DFT results

Ag2MgGeO4 (No. 82), Mg-on-Ag antisite defect (MgAg), Wyckoff site 2a, x = 0, y = 0, z = 0 | HSE06 hybrid DFT (remark: further charges may be stable) | (1+/0) CTL above the VBM: 1.93 eV | (1+/0) CTL below the CBM: 0.05 eV
Ca2Bi2Se5 (No. 164), N on the Se site (NSe), 2d position, fractional coordinates 1/3, 2/3, 0.41 | HSE06 hybrid DFT | (0/1−) CTL above the VBM: 0.01 eV | (0/1−) CTL below the CBM: 1.43 eV
MgCd3O4 (P-43m), In on Cd's site | r²SCAN with HSE06 band edges (remark: Its formation energy is below zero at every Fermi level, so either the crystal takes up this defect in bulk, or a competing phase that would limit it isn't listed) | (1+/0) CTL above the VBM: 1.80 eV | (1+/0) CTL below the CBM: 0.03 eV
wurtzite GaN (No. 186), F–Ca defect pair (F_{i}–Ca_{Ga}) | HSE06 hybrid DFT (remark: Ca_Ga–F_i(0) can rearrange into a lower defect; Ca_Ga–F_i can rearrange into a lower defect) | (0/1−) CTL above the VBM: 0.84 eV | (0/1−) CTL below the CBM: 2.35 eV
LiSi2N3 (No. 36), Al on the Si site (AlSi) | r²SCAN with HSE06 band edges (remark: further charges may be stable) | (0/1−) CTL above the VBM: 1.29 eV | (0/1−) CTL below the CBM: 5.21 eV
Sr2ScGaS5 (No. 36), missing Sc atom (VSc) | HSE06 hybrid DFT | (1−/3−) CTL above the VBM: 1.67 eV | (1−/3−) CTL below the CBM: 1.26 eV
BaTi4O9 (No. 59), N on the O site (NO), Wyckoff position 4e at (0.25, 0.6, 0.94) | HSE06 hybrid DFT | (3+/2+) CTL above the VBM: 1.51 eV | (3+/2+) CTL below the CBM: 2.94 eV
CaAg2O4 (No. 88), F on the O site (FO) | HSE06 hybrid DFT (remark: further charges may be stable) | (1+/0) CTL above the VBM: 1.72 eV | (1+/0) CTL below the CBM: 0.76 eV | (0/1−) CTL above the VBM: 2.17 eV | (0/1−) CTL below the CBM: 0.31 eV
monoclinic Cu2GeS3 (No. 9), S-on-Ge antisite defect (SGe) | HSE06 hybrid DFT (remark: further charges may be stable) | (0/1−) CTL above the VBM: 0.44 eV | (0/1−) CTL below the CBM: 0.76 eV | (1−/2−) CTL above the VBM: 1.03 eV | (1−/2−) CTL below the CBM: 0.16 eV
La4Zr3O12 (P1), N on O's site, site 1a at 0.66 0.49 0.18 | HSE06 hybrid DFT (remark: further charges may be stable) | (3+/2+) CTL above the VBM: 1.31 eV | (3+/2+) CTL below the CBM: 4.16 eV | (2+/1−) CTL above the VBM: 2.39 eV | (2+/1−) CTL below the CBM: 3.09 eV
CdAl4As4Se (R3m), Al vacancy, site 3a at 0 0 0.59 | HSE06 hybrid DFT | (0/1−) CTL above the VBM: 0.89 eV | (0/1−) CTL below the CBM: 1.35 eV | (1−/2−) CTL above the VBM: 0.91 eV | (1−/2−) CTL below the CBM: 1.33 eV
amorphous SiO2, interstitial Cl atom (Cl_{i}), mean across sites | HSE06 hybrid DFT (remark: this method failed its lab check; a learned potential made the glass; HSE06 spreads holes too much in silica) | (1+/0) CTL above the VBM: 1.70 eV | (1+/0) CTL below the CBM: 5.79 eV | (0/1−) CTL above the VBM: 3.41 eV | (0/1−) CTL below the CBM: 4.08 eV
CaGeO3 (P-1), Li on Ca's site, site 2i at 0.28 0.89 0.87 | DD-RSH-CAM | (1+/0) CTL above the VBM: 2.42 eV | (1+/0) CTL below the CBM: 4.85 eV | (0/1−) CTL above the VBM: 2.48 eV | (0/1−) CTL below the CBM: 4.79 eV
yavapaiite-type BaSn(PO4)2, interstitial H atom (H_{i}) | DD-RSH-CAM | (1+/1−) CTL above the VBM: 6.31 eV | (1+/1−) CTL below the CBM: 2.20 eV
rutile SnO2 (P42/mnm), Pt on Sn's site | r²SCAN with HSE06 band edges | (2+/1+) CTL above the VBM: 0.27 eV | (2+/1+) CTL below the CBM: 2.57 eV | (1+/0) CTL above the VBM: 1.22 eV | (1+/0) CTL below the CBM: 1.62 eV
ordered Hg0.4Cd0.4Zn0.2Te (No. 119), missing Te atom (VTe), 2c lattice site at (0, 0.5, 0.25) in reduced coordinates | DD-RSH-CAM | (2+/0) CTL above the VBM: 0.57 eV | (2+/0) CTL below the CBM: 0.58 eV